[DFT (PBEsol)] TaCu3 (P-6m2): Debye characteristic temperature from elastic data = 262.8 K
[DFT (PBEsol)] LuBiO4 (P21/c): Debye characteristic temperature from elastic data = 313.3 K
[PET-OMat-S (machine-learned potential)] Ta2MoWN2 (P4mm), 1/1 superlattice: Debye characteristic temperature from elastic data = 468.4 K
[DFT (PBEsol)] NaBaP (P4/nmm): Debye characteristic temperature from elastic data = 249.9 K
[DFT (PBEsol)] Ti2NbAl9 (Fmmm): Debye characteristic temperature from elastic data = 669.5 K
[DFT (r2SCAN)] YO2 (C2/m): Debye characteristic temperature from elastic data = 448.1 K
[MACE-MPA-0+D3(BJ) (machine-learned potential)] MgZnGeO4 (Imma): Debye characteristic temperature from elastic data = 563.9 K
[GAM] RbNaZn2P2 (P-3m1): Debye characteristic temperature from elastic data = 291.2 K
[DFT (PBEsol)] Pt2NiZn (I4/mmm), moments aligned ferromagnetically: Debye characteristic temperature from elastic data = 315.8 K
[hybrid DFT (HSE06)] ordered In0.2Al0.8N (I-4m2): Debye characteristic temperature from elastic data = 737.4 K
[DFT (r2SCAN)] Pb3SeTe2 (P-3m1): Debye characteristic temperature from elastic data = 189.3 K
[DFT (PBEsol)] B2GaAl2N5 (I-4m2): Debye characteristic temperature from elastic data = 999.2 K
[DFT (PBEsol)] Ba3Ca2SnS6 (C2): Debye characteristic temperature from elastic data = 280.8 K
[DFT (r2SCAN)] Cd2MgS3 (Cc): Debye characteristic temperature from elastic data = 250.3 K
[DFT (PBEsol)] TiPtAuCu (I-4m2): Debye characteristic temperature from elastic data = 303.1 K
[PET-OMat-S (machine-learned potential)] Pd3Au2Mg (Cmmm): Debye characteristic temperature from elastic data = 207.7 K
[hybrid DFT (HSE06)] In2GaNAs2 (P3m1): Debye characteristic temperature from elastic data = 287.9 K
[DFT (PBEsol)] Co2CuAl3 (Cmmm): Debye characteristic temperature from elastic data = 423.4 K
[DFT (r2SCAN)] ScYN2 (P4/nmm): Debye characteristic temperature from elastic data = 728.5 K
[DFT (r2SCAN)] Al2SiTe (I-42d): Debye characteristic temperature from elastic data = 353.1 K
[DFT (PBEsol)] ZrSi2C3 (Imm2): Debye characteristic temperature from elastic data = 543.0 K
[DFT (PBEsol)] ordered CuTe0.5S0.5 (Cmc21): Debye characteristic temperature from elastic data = 194.8 K
[DFT (PBEsol)] Hf5SnSe12 (F222): Debye characteristic temperature from elastic data = 198.1 K
[MACE-MPA-0 (machine-learned potential)] SrCO3 (P21/m): Debye characteristic temperature from elastic data = 362.8 K